First-principles data

1. lanthanum arsenide (LaAs) (F-43m, #216): r2SCANh volume of the unit cell 314.1 Å³, number of formula units Z 4
2. Cd5S2SeTe2 (I-4m2, #119): AM05+U volume of the unit cell (20 atoms) 588.1 Å³
3. strontium peroxide (SrO2) (Immm, #71): DFT-r2SCAN conventional cell volume 91.26 Å³, number of formula units Z 2, volume per atom 15.21 Å³
4. Cd2HgZnTe4 (Pm, #6): DFT-HSE06 unit cell volume 269.5 Å³, number of atoms in the cell 8